Simulation summary

formula & space group & case & theory & remark & result & measured \\
\hline
Mg2NF & R-3m, #166 & - & r2SCAN shifted to the HSE06 gap & - & calculated absorption onset energy minus bandgap 0.05 eV; energy at which direct absorption first reaches 10 per micrometre 4.91 eV; absorption coefficient at 589 nm from direct transitions 1.2 per μm; ideal solar cell efficiency for a 0.5 μm thick absorber with direct absorption only 18.1 % & - \\
Cu2MnTiO6 & P1, #1 & - & r2SCAN+U & - & enthalpy of formation -1.8 eV per atom & - \\
Sc3CoAu2 & P4/mmm, #123 & - & DFT (r2SCAN) & - & magnetic moment per atom 0.1 μB per atom & - \\
Pb4SiGe3 & Pmm2, #25 & - & SOGGA & doubtful: it relaxed to a cell whose proportions differ from the given one's by over 8% & mean density of states in a window of roughly ±0.2 eV centred on EF 0.439 states/eV per atom & - \\
CsLiTeBr4Cl2 & C2, #5 & - & MGGAC & - & effective mass of electrons 1.74 mₑ & - \\
LaRu2Sb2 & I4/mmm & - & DFT (r2SCAN) & - & ρ × λ (worst axis) 32.4 ×10⁻¹⁶ Ω m² & - \\
AgZnGe & F-43m, #216 & - & DFT (r2SCAN) & - & enthalpy of formation 0.2 eV per atom & - \\
delta-tungsten monocarbide & - & - & RPBE & - & longitudinal sound speed cl 6.96 km/s; shear wave velocity 4.24 km/s; Debye temperature 631 K & longitudinal speed of sound 7060 m/s, or 7.06 km/s (ceramic, hot-pressed armor-grade), transverse speed of sound 4.3 km/s (ceramic, hot-pressed, 2.8 wt% W2C, about 1% porosity), Debye temperature 493 K (hexagonal, calorimetric, computed per mole of metal atoms only, low-temperature specific heat) \\
ZrSi2O6 & C2/c & - & r2SCANh & without LO-TO splitting & ω_max(Γ) 1149 cm-1 & - \\
AgFeSi2O6 & C2/c, #15 & - & r2SCAN+U & - & volume per atom 11 A^3/atom & - \\
Sc2FeRh5B2 & P4/mbm, #127 & - & DFT (r2SCAN) & - & L* value 78; CIE 1976 a* coordinate -1; b* 4; C* 4 & - \\
Hf2ZrPd2 & P4/mbm & - & DFT (r2SCAN) & - & mean Bader basin volume V_Bader of Hf 15.5 Å³; mean Bader basin volume V_Bader of Zr 19.2 Å³; mean Bader basin volume V_Bader of Pd 23.4 Å³ & - \\
Cs4Tc6S13 & C2/c & - & r2SCAN+rVV10 & - & volume per atom 25 A^3/atom & - \\
Pd6ZnAl3 & P2_1/m, #11 & - & DFT (r2SCAN) & - & principal component of the electric field gradient at the zinc site -1.47 ×10²¹ V/m²; (Vxx − Vyy)/Vzz at the Zn site 0.60; modulus of the zinc nuclear quadrupole coupling e²Qq/h 4.34 MHz; highest NQR transition frequency for Zn 1.23 MHz & - \\
CdCl2-type nickelous iodide & R-3m, #166 & - & DFT (r2SCAN) & - & density ρ 5.56 g/cc; formation energy with respect to competing phases -188 meV per atom; cohesive energy of the solid 2.73 eV per atom & density 5.834 g/cm³ (CdCl2 type, 298 K), cohesive energy 2.48 eV per atom (heats of formation) \\
C12H12S4 & P2_1/c, #14 & at 6 GPa & HSE06+D3(BJ) & - & effective mass of electrons 4.14 mₑ & - \\